At the PET-OMat-S (machine-learned potential) level, ordered Mg₀.₅Zn₀.₅Te₀.₂₅Se₀.₇₅ [R3m] shows a conventional cell volume (hexagonal axes) of 646.3 Å³, a number of atoms in the cell of 24 and a volume per atom of 26.93 Å³.